Computed values

Boltzmann equation in PET-MAD, on a structure that the potential relaxed and DFT didn't, with Y's mass set to 114.8 predicts that cubic yttrium pyrogermanate [Fd3̄m, no. 227] (temperature: 300, mass of: Y, mass: 114.8) has a wave-like tunneling fraction of κ_L at 300 K from the Boltzmann transport equation with a machine learning potential and one element's atomic mass altered of 8.62 %, a relative contribution of four-phonon processes to the scattering of heat-carrying modes at 300 K, from the Boltzmann transport equation with a machine-learned potential and one element's atomic mass modified of 13.3 %, a phonon mean free path at 50% cumulative lattice thermal conductivity at 300 K (BTE, machine-learning potential, one element's mass changed) of 50.1 nm, a phonon BTE thermal conductivity in the a direction at 300 K from an ML potential with a modified mass for one atomic species of 7.70 W/m-K, a b-axis lattice thermal conductivity κ_lat at 300 K with mass substitution on one element (machine-learned interatomic potential, phonon BTE) of 7.70 W/m-K and a lattice thermal conductivity along the c axis at 300 K (BTE, machine-learning potential) with the atomic mass of one element changed of 7.70 W/m-K.